Crystal  Space group  System  Functional  Result  experiment
Ge3C  P-4m2, #115  -  GGA-PBEsol  density 5.672 g/cm³; mean distance to the nearest neighbour 2.159 Å; lattice constant a 3.590 Å; lattice constant c 5.221 Å; mean distance from the C site to its 4 nearest neighbours 2.091 Å  -
CoNiSi  P-62m  -  r²SCAN  density 7.55 g/cm³; cohesive energy 5.04 eV/atom; states at Fermi level 0.444 per eV per atom  -
K3CrAs2  Ibam, #72  -  r²SCAN  density 2.80 g/cm³; cohesive energy 2.43 eV/atom; states at Fermi level 0.30 per eV per atom  -
AlB2-type NbB2  -  -  r²SCAN  density 6.87 g/cm³; cohesive energy 7.03 eV/atom; states at Fermi level 0.33 per eV per atom  density 7000 kg/m³, or 7 g/cm³ (hexagonal), cohesive energy 480.3 kcal/mol (derived from formation enthalpy at 298 K)
AuAlGa  R-3m, #166  2 + 2 superlattice  GGA-PBEsol  density 8.904 g/cm³; mean distance to the nearest neighbour 2.603 Å; lattice constant a 4.257 Å; lattice constant c 20.94 Å; mean distance from Ga to its 4 nearest neighbours 2.610 Å; mean distance from Al to its 4 nearest neighbours 2.610 Å  -
AuCrS2  R-3m, #166  -  r²SCAN  density 6.74 g/cm³; energy above competing phases -62 meV/atom; cohesive energy 3.96 eV/atom  -
Ca2CoNi3  R-3m  -  GGA-PBE  density 5.58 g/cm³; energy above competing phases 47 meV/atom; cohesive energy 3.95 eV/atom; states at Fermi level 0.85 per eV per atom  -
zincblende ZnS  F-43m, #216  -  r²SCAN  density 4.13 g/cm³; energy above competing phases -599 meV/atom; cohesive energy 3.19 eV/atom  density 4.088 g/cm³ (cubic, single crystal, 298 K), cohesive energy 3.17 eV per atom (β, 298 K)
KAl(SO4)2  P-3m1  -  r²SCAN  density 2.64 g/cm³; energy above competing phases 38 meV/atom; cohesive energy 4.75 eV/atom  KAl(SO4)2 (P321): density 2.75 g/cm³
TiNiSb  F-43m  -  r²SCAN+rVV10  density 7.41 g/cm³; energy above competing phases 48 meV/atom; cohesive energy 4.77 eV/atom; states at Fermi level 0.74 per eV per atom  -
MgRuGe  P4/nmm, #129  -  r²SCAN  density 6.36 g/cm³; energy above competing phases -87 meV/atom; cohesive energy 4.33 eV/atom; states at Fermi level 0.31 per eV per atom  -
Cs5Cr2Nb3S10  P-6m2, #187  -  r²SCAN+rVV10  density 5.08 g/cm³; energy above competing phases 100 meV/atom; cohesive energy 4.40 eV/atom; states at Fermi level 0.02 per eV per atom  -
Cs2CrO2  Cmcm, #63  -  r²SCAN  density 4.78 g/cm³; cohesive energy 3.60 eV/atom  -
AgPaF6  P4_2/m, #84  -  r²SCAN  density 6.32 g/cm³; cohesive energy 5.18 eV/atom  -
LaLu3S4  Pm-3m  -  GGA-PBEsol  density 8.075 g/cm³; mean distance to the nearest neighbour 2.731 Å; lattice constant a 5.461 Å; mean distance from La to its 6 nearest neighbours 2.731 Å; mean distance from Lu to its 6 nearest neighbours 2.731 Å  -
Ba2RuTaO6  P4/mmm, #123  -  LDA  density 8.497 g/cm³; mean distance to the nearest neighbour 2.128 Å; lattice constant a 4.007 Å; mean distance from the Ru site to its 6 nearest neighbours 2.011 Å  -
BaSrTa2O7  Immm  -  r²SCAN+rVV10  density 7.39 g/cm³; energy above competing phases -8 meV/atom; cohesive energy 7.09 eV/atom  -
Rb3Sb2Br9  P-3m1, #164  -  r²SCAN+rVV10  density 4.07 g/cm³; energy above competing phases 14 meV/atom; cohesive energy 2.80 eV/atom  -
NiSb2  Pnnm, #58  -  r²SCAN  density 7.92 g/cm³; energy above competing phases -22 meV/atom; cohesive energy 3.44 eV/atom; states at Fermi level 0.42 per eV per atom  density 8 g/cm³ (nisbite, calculated from X-ray cell)
WSiO4  C2/m  -  GGA-PBEsol  density 8.14 g/cm³; states at Fermi level 0.07 per eV per atom  -
Cu2ZrBr6  P-3, #147  -  optB86b-vdW  density 4.76 g/cm³; energy above competing phases 38 meV/atom  -
CaMgGe2O6  R3, #146  -  r²SCAN  density 4.80 g/cm³; energy above competing phases 85 meV/atom; cohesive energy 5.24 eV/atom  -
TlGa2S2  P-6m2  -  r²SCAN+rVV10  density 5.86 g/cm³; energy above competing phases 77 meV/atom; cohesive energy 3.46 eV/atom; states at Fermi level 0.24 per eV per atom  -
LaC8  Fddd, #70  -  r²SCAN  density 3.90 g/cm³; energy above competing phases 28 meV/atom; cohesive energy 7.29 eV/atom; states at Fermi level 0.15 per eV per atom  -